Calculated properties

[PBE0] Zr7V(P2O7)8 (P-1): volume of the conventional unit cell (80 atoms) = 1172 Å³
[EAM (force field)] NiCuAl6 (P-6m2): volume of the conventional unit cell (Z = 1) = 133.2 Å³
[r²SCAN] SnIrO4 (Cmmm): volume of the conventional unit cell (12 atoms) = 137.6 Å³
[PET-OMat-S+D3(BJ) (machine-learned potential)] KSbSe2 (P2/c): volume of the conventional unit cell (16 atoms) = 503.0 Å³
[r2SCAN+rVV10] AuInTe2 (I-42m): volume of the conventional unit cell = 533.8 Å³, number of formula units Z = 4
[r²SCAN] YCo4Ga (P6/mmm): volume of the conventional unit cell = 257.9 Å³, number of formula units Z = 3
[r²SCAN] Mg2ZnBeTe4 (I-4): volume of the conventional unit cell = 470.2 Å³, number of atoms in the cell = 16
[r²SCAN] Zr2Ni3Si5 (Ibam): volume of the conventional unit cell (Z = 4) = 551.2 Å³
[r2SCAN+U] Sr2FeTeO6 (P21/c): volume of the conventional unit cell (20 atoms) = 256.6 Å³
[HSE] AgSbF6 (R-3): volume of the conventional unit cell (hexagonal axes, 24 atoms) = 470.5 Å³
[LAK] cubic boron monoarsenide (F-43m): volume of the conventional unit cell (Z = 4) = 112.7 Å³, volume per atom = 14.08 Å³
[HSE] lithium azide (LiN3) (C2/m): volume of the conventional unit cell = 87.84 Å³, number of atoms in the cell = 8, volume per atom = 10.98 Å³
[r²SCAN] HfTiW4 (F-43m): volume of the conventional unit cell = 424.6 Å³, number of formula units Z = 4, volume per atom = 17.69 Å³
[HSE06+D3] cubic CABB: volume of the conventional unit cell = 1404 Å³, number of atoms in the cell = 40
[r²SCAN] sodium fluoride (NaF) (Pm-3m): volume of the conventional unit cell = 21.80 Å³, number of atoms in the cell = 2
[r²SCAN] La4FeIr5 (Pbam): volume of the conventional unit cell = 434.4 Å³, number of atoms in the cell = 20
[revTPSS] barium hafnium sulfide (BaHfS3) (R-3): volume of the conventional unit cell (hexagonal axes, Z = 6) = 794.8 Å³
[PET-OMAD-S (machine-learned potential)] LiMgPdCd (F-43m): volume of the conventional unit cell (16 atoms) = 263.5 Å³
[MACE-MPA-0 (machine-learned potential)] MgIr2Sn2 (P-3m1): volume of the conventional unit cell = 95.72 Å³, number of formula units Z = 1
[optB88-vdW] NaLiZnGeSe4 (Pc): volume of the conventional unit cell = 416.0 Å³, number of atoms in the cell = 16
[PET-MAD-S 1.6 (machine-learned potential)] Hf3WO8 (Cmmm): volume of the conventional unit cell = 294.3 Å³, number of atoms in the cell = 24
[MACE-MPA-0 (machine-learned potential)] sulvanite-type copper tantalum selenide (P-43m): volume of the conventional unit cell = 189.7 Å³, number of formula units Z = 1
[MACE-MPA-0 (machine-learned potential)] Zn7HgS8 (P3m1): volume of the conventional unit cell = 336.8 Å³, number of formula units Z = 1, volume per atom = 21.05 Å³
[r²SCAN] NbRhPtCu (I-4m2): volume of the conventional unit cell (8 atoms) = 115.8 Å³